First-principles data

Calculations on Fe2OF3 in Amm2 with DFT-HSE06 yield an electronic contribution to the dielectric constant of 3.35, a refractive index of 1.83, an optical anisotropy Δn of 0.275, a below-gap reflectance of 0.086 and an optical polarizability of 7.30 Å³ per formula unit.
With DFT-HSE06, we obtain for BaMn(SO4)2 in R-3 an electronic contribution to the dielectric constant of 2.72, a refractive index of 1.65, an optical anisotropy Δn of 0.023, a below-gap reflectance of 0.060 and an optical polarizability of 13.7 Å³ per formula unit.
Calculations on FeSO3 in R-3 with DFT-HSE06 yield an electronic contribution to the dielectric constant of 3.28, a refractive index of 1.81, an optical anisotropy Δn of 0.011, a below-gap reflectance of 0.083 and an optical polarizability of 6.34 Å³ per formula unit.
Calculations on MnSnMoO6 in P4_2nm with r²SCAN+U and HSE06 (remark: has imaginary modes) yield an electronic contribution to the dielectric constant of 6.28, a refractive index of 2.51, an optical anisotropy Δn of 0.080, a below-gap reflectance of 0.185, an optical polarizability of 15.3 Å³ per formula unit and a highest polar LO phonon frequency of 789 cm-1.
Calculations on delafossite AgFeO2 in R-3m with DFT-HSE06 yield an electronic contribution to the dielectric constant of 6.12, a refractive index of 2.47, an optical anisotropy Δn of 0.133, a below-gap reflectance of 0.180 and an optical polarizability of 7.51 Å³ per formula unit.
Calculations on RbFeCr2O8 in Pnma with DFT-HSE06 yield an electronic contribution to the dielectric constant of 3.82, a refractive index of 1.95, an optical anisotropy Δn of 0.136, a below-gap reflectance of 0.104 and an optical polarizability of 20.3 Å³ per formula unit.
Calculations on monoclinic CrCl3 with r²SCAN+U+rVV10 and HSE06 yield an electronic contribution to the dielectric constant of 3.70, a lattice contribution to the static dielectric constant of 1.28, a refractive index of 1.92, an optical anisotropy Δn of 0.235, a below-gap reflectance of 0.100 and an optical polarizability of 10.1 Å³ per formula unit. As measured, CrCl3 (C2/m) has a refractive index of 2 (at 589 nm, only one index listed).
With DFT-r2SCAN, we obtain for AgI in F-43m (remark: a coarse k-mesh leaves it low) an electronic contribution to the dielectric constant of 4.7. Experiment gives it an electronic permittivity of 4.72 (zinc blende).